Simulation summary

crystal  space group  theory  result
Sr2PtGa3  Pmm2, No. 25  r2SCAN meta-GGA  visible light transmission (VLT) through a 10 nm film 42 %; bandwidth of hyperbolic dispersion 0.11 eV; absorptive part ε2 of the interband dielectric function averaged from 800 to 2500 nm 27
CsYSnBr6  P312  r²SCAN+rVV10 shifted to the HSE06 gap  direct absorption onset at α = 1 μm⁻¹ 4.17 eV; computed optical absorption onset relative to Eg 0.00 eV; direct absorption onset at α = 10 μm⁻¹ 4.24 eV; optical absorption coefficient for vertical transitions at a wavelength of 589 nm 0.00 per μm; theoretical maximum power conversion efficiency of a 0.5 μm thick solar cell from direct absorption 0.0 %
CuScHfSe4  Imma, No. 74  r2SCAN meta-GGA  bulk modulus B0 72 GPa
Ca2Co2RhIr2B4  Fmmm, No. 69  r2SCAN meta-GGA  bulk modulus B0 182 GPa
Pd4Bi3  I4/mmm, No. 139  r2SCAN meta-GGA  plasma energy ħω_p 5.31 eV; root mean square (RMS) electron velocity on the Fermi surface 8.87 ×10⁵ m/s; ρ0λ product 16.1 ×10⁻¹⁶ Ω m²; ωp,min 4.66 eV; ωp,max 5.61 eV; resistivity–mean free path product along the best axis 14.7 ×10⁻¹⁶ Ω m²
C9H20Br5N  I-4, No. 82  HSE06 hybrid DFT  computed electronic band gap 3.7 eV
C9H10NO9Sm  P-1, No. 2  r²SCAN+rVV10  modulus of elasticity in shear 11.4 GPa; Young's modulus E 28.2 GPa; Poisson's ratio ν 0.24; mass density 2.35 g/cm³; B 14.8 GPa; elastic anisotropy (universal index) 4.3
Al3NiRh  P3m1, No. 156  GGA-PBEsol  DOS near EF (about ±0.2 eV) 0.398 states/eV per atom; Voigt–Reuss–Hill shear modulus 76.27 GPa; Young's modulus (Voigt–Reuss–Hill average) 195.4 GPa; elastic stiffness constant C11 238.1 GPa; elastic stiffness constant C12 103.9 GPa; elastic stiffness constant C13 90.46 GPa
AuIn  Cmcm, No. 63  r2SCAN meta-GGA  elastic stiffness C44 37.4 GPa; elastic stiffness C55 37.1 GPa; elastic stiffness C66 5.2 GPa
NaBa4Pu3O12  C2/m, No. 12  r²SCAN shifted to the HSE06 gap  n∞ 2.03; ε_inf 4.14; index of refraction n for 589 nm light 2.10; long-wavelength Δn 0.052; optical anisotropy Δn (589 nm) 0.082; direct absorption onset at α = 1 μm⁻¹ 3.02 eV
VSn3  P4_2/mnm, No. 136  r2SCAN meta-GGA  computed electronic band gap 0.0 eV
La2Pt3AuGa4  P-4m2, No. 115  r2SCAN meta-GGA  Im ε_inter at ħω = 3 eV 6.9; Im ε_inter at ħω = 5 eV 7.5